AlVO4 [C2/m], V vacancy
functional: r2SCAN with HSE06 band edges
(-1/0) acceptor level above the valence band: 1.72 eV
(-1/0) acceptor level below the conduction band: 2.16 eV
(-2/-1) double acceptor level above the valence band: 2.86 eV
(-2/-1) double acceptor level below the conduction band: 1.01 eV